{"formula": "K2InCl5·H2O", "sg": "Pnma", "case": "(210) surface, H-terminated, with KClO beneath, from the bulk band edges", "xc": "HSE06 hybrid DFT", "surface ionization potential [eV]": 7.6}
{"formula": "SnRhCu2", "sg": "P4/mmm", "xc": "r2SCAN meta-GGA", "N(EF) [per eV per atom]": 0.56}
{"formula": "CuRhIr2", "sg": "I-4m2", "xc": "DFT (PBEsol)", "volume [Å^3/atom]": 13}
{"formula": "GaMg14Y", "sg": "P-6m2", "xc": "r2SCAN meta-GGA", "Y-4d N(EF) per eV per Y atom": 2.08, "Ga-4s N(EF) per eV per Ga atom": 0.071, "Ga-4p N(EF) per eV per Ga atom": 0.72}
{"formula": "Pb2TlNaCl8", "sg": "P2/m", "xc": "r²SCAN+rVV10", "splitting of the top two valence bands [eV]": 0.28}
{"formula": "SnGe3O8", "sg": "Immm", "case": "Pb_Sn", "xc": "r²SCAN, against HSE06's band edges", "donor transition level below the conduction band minimum [eV]": 3.11, "trap depth of the deepest defect level, relative to the nearest band edge [eV]": 0.17}
{"formula": "Sr2OClF", "sg": "C2/m", "xc": "r²SCAN shifted to the HSE06 gap", "refractive index at 589 nm at 19° to the c axis": 1.64, "refractive index nb at 589 nm": 1.67, "refractive index at 589 nm for light polarized at 58° to a": 1.69}
{"formula": "Bi2O2Te", "sg": "I4/mmm", "xc": "r2SCAN meta-GGA", "Bi-projected mean phonon frequency [1/cm]": 82, "O-projected mean phonon frequency [1/cm]": 330, "Te-projected mean phonon frequency [1/cm]": 77}